{"compound": "antifluorite dirubidium sulfide", "space_group": "Fm-3m", "method": "BLYP", "unit cell volume [Å³]": 508.3, "number of formula units Z": 4, "volume per atom [Å³]": 42.36}
{"compound": "alpha-quartz silicon(IV) oxide", "method": "rigid-ion Morse (force field)", "unit cell volume [Å³]": 114.1, "number of atoms in the cell": 9}
{"compound": "Zr2Fe7", "space_group": "C2/m", "method": "DFT-PBEsol", "unit cell volume [Å³]": 236.4, "number of atoms in the cell": 18}
{"compound": "LuH2Se2Cl", "space_group": "P21/m", "method": "DFT (r2SCAN)", "unit cell volume (Z = 2) [Å³]": 244.8, "volume per atom [Å³]": 20.40}